Simulation summary

In2TeSe (space group R3m) was studied in PBE+D3(BJ), where its unit-cell volume (hexagonal axes) equals 387.0 Å³ and its number of atoms in the cell equals 12.